Computed values

## Pt₂Ni (I4/mmm)
PBEsol+DMFT results
Sommerfeld coefficient γ: 16.680 mJ/(mol K²)

## TaNbP₂ (Pmm2)
PBEsol+DMFT results
Sommerfeld coefficient γ: 0.360 mJ/(mol K²)

## VNi₇ (Fm3̄m), +1% biaxial strain in the (001) plane
PBEsol+DMFT results
Sommerfeld coefficient γ: 51.696 mJ/(mol K²)

## CaPt₂Ge₂ (P4/nmm)
r²SCAN results
energy above the hull (EAH): 15 meV/atom
E_coh per atom: 5.07 eV atom⁻¹
DOS(E_F): 0.41 per eV per atom
band value of the electronic specific heat coefficient: 4.90 mJ/(mol K²)
theoretical density: 10.18 g cm⁻³
DFT+SOC formation energy: -0.813 eV atom⁻¹

## Ho₂CdGe₂ (P4/mbm)
r²SCAN results
energy above the hull (EAH): 0.0 meV/atom
DOS(E_F): 0.28 per eV per atom
band value of the electronic specific heat coefficient: 3.30 mJ/(mol K²)
theoretical density: 8.94 g cm⁻³

## Y4FeGa12 (Im-3m)
r²SCAN results
vibrational entropy at 50 K: 61 J/(mol K)
vibrational entropy at 100 K: 216 J/(mol K)
vibrational entropy at 200 K: 457 J/(mol K)
vibrational entropy at 298 K: 615 J/(mol K)
vibrational entropy at 600 K: 906 J/(mol K)
vibrational entropy at 1000 K: 1120 J/(mol K)

## amorphous MgAlHfOx (Mg:Al:Hf = 36:35:29)
r2SCAN+rVV10 results
remark: a learned potential made the glass
phonon contribution to the entropy at room temperature: 2.01 k_B per atom
phonon zero-point energy: 77.4 meV/atom

## Cu₃GeO₄ (Pmn2₁)
PBEsol+DMFT results
Sommerfeld coefficient γ: 29.016 mJ/(mol K²)

## GdRhGa (P6̄2m)
PBEsol+DMFT results
Sommerfeld coefficient γ: 4.992 mJ/(mol K²)

## MoSi2-type Hf₂Cu (I4/mmm)
r²SCAN results
energy above the hull (EAH): 0.0 meV/atom
E_coh per atom: 5.69 eV atom⁻¹
DOS(E_F): 0.47 per eV per atom
band value of the electronic specific heat coefficient: 3.33 mJ/(mol K²)
theoretical density: 12.56 g cm⁻³
DFT+SOC formation energy: -0.158 eV atom⁻¹

## Sc3Mn7B2 (R-3m)
r²SCAN results
energy above the hull (EAH): 72 meV/atom
E_coh per atom: 4.15 eV atom⁻¹
DOS(E_F): 0.61 per eV per atom
band value of the electronic specific heat coefficient: 17.2 mJ/(mol K²)
theoretical density: 5.41 g cm⁻³

## RhIrZnAl (F4̄3m)
r²SCAN results
energy above the hull (EAH): 4 meV/atom
E_coh per atom: 5.18 eV atom⁻¹
DOS(E_F): 0.24 per eV per atom
band value of the electronic specific heat coefficient: 2.24 mJ/(mol K²)
theoretical density: 12.07 g cm⁻³
DFT+SOC formation energy: -0.756 eV atom⁻¹

## VPd (Pmma), -0.75% uniaxial strain along [100]
PBEsol+DMFT results
Sommerfeld coefficient γ: 9.034 mJ/(mol K²)

## CaAl₂P₂ (P6₃/mmc)
r²SCAN results
C_v(50 K): 15.5 J/(mol K)
C_v(100 K): 51.5 J/(mol K)
C_v(200 K): 93.5 J/(mol K)
C_v(298 K): 108.5 J/(mol K)
C_v(600 K): 120.5 J/(mol K)
C_v(1000 K): 123.0 J/(mol K)

## Pt₁₂AgZn₃ (P4/mmm)
r²SCAN results
energy above the hull (EAH): 18 meV/atom
E_coh per atom: 4.99 eV atom⁻¹
DOS(E_F): 0.80 per eV per atom
band value of the electronic specific heat coefficient: 30.1 mJ/(mol K²)
theoretical density: 18.31 g cm⁻³
DFT+SOC formation energy: -0.253 eV atom⁻¹

## Cs₂Al₂GeSi (P4mm)
r²SCAN results
energy above the hull (EAH): 0.0 meV/atom
E_coh per atom: 3.03 eV atom⁻¹
DOS(E_F): 0.17 per eV per atom
band value of the electronic specific heat coefficient: 2.34 mJ/(mol K²)
theoretical density: 3.94 g cm⁻³